Within DFT (r2SCAN), Y2HfO5 (#63) is found to have a volume of 15.5 Å³ per atom.
Mg4MnTe4Se (#82) was studied in r2SCAN+rVV10, where its volume equals 31.4 Å³ per atom.
Within DFT (r2SCAN), BaSr2 (#166) is found to have a volume of 59.8 Å³ per atom.
Within LDA+U, YCuOSe (P4/nmm) is found to have a volume of 15.5 Å³ per atom.